Calculated properties

PbOsF₆ (space group R-3); HSE06; ΔH_f: -2.03 eV/atom
RuAsTe (space group P2₁/c); r2SCAN+rVV10; ΔH_f: -0.49 eV/atom
Ca₂NiGa₂ (space group C2/m); r2SCAN; ΔH_f: -0.46 eV/atom
ZrTe (space group P6₃mc); RPA@r2SCAN; ΔH_f: -0.45 eV/atom